Simulation summary

According to DFT-r2SCAN, monoclinic CuCaF5 in C2/c has a unit cell volume of 385.3 Å³ and a number of atoms in the cell of 28.
According to HISS, trigonal Al2Ga4N3P3 in P3m1 has a conventional cell volume of 179.4 Å³ and a number of formula units Z of 1.
At the PET-MAD-S 1.6 (machine-learned potential) level, InAlSb2 in P2/m shows a unit cell volume of 105.5 Å³ and a number of formula units Z of 1.
At the r²SCAN+rVV10 level, CH6Br3MnP in P1 shows a unit-cell volume of 775.7 Å³ and a number of atoms in the cell of 48.
According to r²SCAN+rVV10, tetragonal Ni4Si in I4/m has a unit cell volume (Z = 2) of 103.4 Å³.
At the vdW-DF3-opt2 level, orthorhombic Sn2MgP2 in Cmc21 shows a unit cell volume of 490.3 Å³ and a number of atoms in the cell of 20.
According to DFT-PBEsol, cubic CmCo2 in Fd-3m (remark: not the ground state) has a cell volume V of 344.3 Å³ and a number of atoms in the cell of 24.
At the DFT-r2SCAN level, trigonal Al2In2Hf8N5 in P-3m1 shows a volume of the conventional unit cell (Z = 1) of 263.8 Å³.